Calculated properties

According to rVV10, orthorhombic lanthanum gallium oxide has a unit cell volume of 248.6 Å³ and a number of atoms in the cell of 20.
At the r2SCAN level, PbSiO4 in I4_1/amd, tetragonal shows a unit cell volume of 278.6 Å³ and a number of atoms in the cell of 24.